DFT results

Crystal	Space group	Functional	Bulk elastic modulus [GPa]
Ba3YIn4	#123	r²SCAN	31
NaZr3O2N2	#166	PBEsol	159